Q: What does r2SCAN+rVV10 give for Y$_8$CAs$_3$Te$_3$ in R-3m?
A: The Y 4d orbital occupancy per atom is 2.1, the C 2p orbital occupancy per atom is 3.4, the C 2p-band center vs. E$_F$ (occupied states) is -2.38 eV, the As 4s orbital occupancy per atom is 1.5, the As 4s-band center vs. E$_F$ (occupied states) is -11.25 eV and the As 4p orbital occupancy per atom is 3.9.

Task: estimate the r2SCAN+rVV10 result for In$_2$K$_3$RbBr$_6$ in C2/m.
Answer: Rb 4p orbital occupancy per atom 6.0, VBM-referenced center of mass of the occupied Rb 4p partial DOS -9.97 eV, K 3p orbital occupancy per atom 6.0, VBM-referenced center of mass of the occupied K 3p partial DOS -12.72 eV, In 5s orbital occupancy per atom 1.9 and VBM-referenced center of mass of the occupied In 5s partial DOS -2.17 eV

Task: estimate the r2SCAN+rVV10 result for C$_{24}$H$_{30}$F$_8$N$_2$O$_6$ in P-1.
Answer: N 2p orbital occupancy per atom 4.1, VBM-referenced center of mass of the occupied N 2p partial DOS -5.49 eV, F 2p orbital occupancy per atom 5.3 and VBM-referenced center of mass of the occupied F 2p partial DOS -6.68 eV

Task: estimate the r2SCAN result for BiLaK$_2$O$_4$ in P2/m.
Answer: K 3p orbital occupancy per atom 5.9, VBM-referenced center of mass of the occupied K 3p partial DOS -13.23 eV, La 5d orbital occupancy per atom 1.2, VBM-referenced center of mass of the occupied La 5d partial DOS -2.63 eV, La 4f orbital occupancy per atom 0.3 and VBM-referenced center of mass of the occupied La 4f partial DOS -1.65 eV